La3TiN4 (space group Pmn21); r2SCAN meta-GGA; energy above hull 93 meV/atom; cohesive energy 5.99 eV/atom; states at Fermi level 0.20 per eV per atom; unenhanced Sommerfeld coefficient 3.84 mJ/(mol K²); density 5.78 g/cm³
YB4 (space group P4/mbm); r2SCAN meta-GGA; energy above hull 0.0 meV/atom; cohesive energy 6.44 eV/atom; states at Fermi level 0.10 per eV per atom; unenhanced Sommerfeld coefficient 1.15 mJ/(mol K²); density 4.33 g/cm³; vs experiment: Sommerfeld coefficient 1.45 mJ/(mol K²) (tetragonal, single crystal, specific heat), density 4.36 g/cm³ (tetragonal)